DFT-PBEsol predicts that wurtzite mercuric selenide (space group P63mc) has an energy relative to the rocksalt structure of -85.69 meV/atom.